crystal & space group & case & method & result \\
\hline
Pd16S7 & I-43m & (111) surface & RPBE & DFT (RPBE) adsorption energy for H* -0.21 eV; DFT-RPBE OOH adsorption energy 3.853 eV; DFT-RPBE adsorption energy of atomic hydrogen minus that of OOH -4.06 eV \\
Zr2Ni3 & Cmcm & slab: large & RPBE & DFT (RPBE) adsorption energy for H* -0.63 eV; DFT (RPBE) adsorption energy for S* -2.64 eV; RPBE adsorption energy difference E$_{ads}$(H) − E$_{ads}$(S) 2.01 eV \\